At the DFT-r2SCAN level, K2SmMoO8P (Ibca) shows a mean on site force constant (K) of 34 N/m, a mean on site force constant (Sm) of 249 N/m, a mean on site force constant (Mo) of 978 N/m, a mean on site force constant (P) of 1025 N/m and a mean on site force constant (O) of 290 N/m. At the DFT-r2SCAN level, ZnAgMg4 (I422) shows a mean on site force constant (Mg) of 53 N/m, a mean on site force constant (Ag) of 80 N/m and a mean on site force constant (Zn) of 74 N/m. At the DFT-r2SCAN level, Ti2CaO5 (Pbam) shows a mean on site force constant (Ca) of 107 N/m, a mean on site force constant (Ti) of 390 N/m and a mean on site force constant (O) of 210 N/m. At the DFT-r2SCAN level, ZrHf3O8 (P-1) shows a mean on site force constant (Hf) of 376 N/m, a mean on site force constant (Zr) of 370 N/m and a mean on site force constant (O) of 227 N/m. At the DFT-r2SCAN level, α′-InAg3 shows a mean on site force constant (Ag) of 61 N/m and a mean on site force constant (In) of 75 N/m. At the r2SCAN+U level, Ni2VO7P (Cm) shows a mean on site force constant (Ni) of 155 N/m, a mean on site force constant (V) of 721 N/m, a mean on site force constant (P) of 957 N/m and a mean on site force constant (O) of 307 N/m. According to DFT-r2SCAN, Na3SbO3 (I-43m) has a mean on site force constant (Na) of 61 N/m, a mean on site force constant (Sb) of 383 N/m and a mean on site force constant (O) of 161 N/m. At the DFT-r2SCAN level, Li2Si3O7 (Pbcm) shows a mean on site force constant (Li) of 81 N/m, a mean on site force constant (Si) of 778 N/m and a mean on site force constant (O) of 377 N/m. At the r2SCAN+U+rVV10 level, MoSeCl3 (C2/c) shows a mean on site force constant (Mo) of 267 N/m, a mean on site force constant (Se) of 160 N/m and a mean on site force constant (Cl) of 94 N/m. At the r2SCAN+rVV10 level, Cd2TeSe (R3m) shows a mean on site force constant (Cd) of 82 N/m, a mean on site force constant (Te) of 114 N/m and a mean on site force constant (Se) of 103 N/m. According to r2SCAN+rVV10, BiLiFr2Br6 (Fm-3m) has a mean on site force constant (Fr) of 20 N/m, a mean on site force constant (Li) of 16 N/m, a mean on site force constant (Bi) of 124 N/m and a mean on site force constant (Br) of 40 N/m. According to DFT-r2SCAN, AlCoCuSe4 (P4122) has a mean on site force constant (Cu) of 88 N/m, a mean on site force constant (Co) of 162 N/m, a mean on site force constant (Al) of 110 N/m and a mean on site force constant (Se) of 139 N/m.